DFT results

Task: estimate the PBEsol+SOC result for Al2PbS4 (I422, #97).
Answer: conventional cell volume 313.6 Å³ and number of formula units Z 2

Task: estimate the r2SCAN-L result for Mg5SSe4 (R3m, #160).
Answer: conventional cell volume (hexagonal axes) 754.4 Å³ and number of formula units Z 3